Simulation summary

compound & space group & functional & result \\
\hline
GaAl$_2$Sb$_3$ & Cc, #9 & MACE-MPA-0 (machine-learned potential) & unit-cell volume 717.0 Å³; number of formula units Z 4 \\
WPt2Al4 & R-3m & DFT (r2SCAN) & cell volume (hexagonal axes) 328.2 Å³; number of formula units Z 3 \\
BiSbSe3 & Pnma & HSE06+D3 & unit-cell volume 520.4 Å³; number of atoms in the cell 20 \\
Cs2H2FBr3 & Fmm2 & vdW-DF3-opt2 & unit cell volume (Z = 4) 986.5 Å³ \\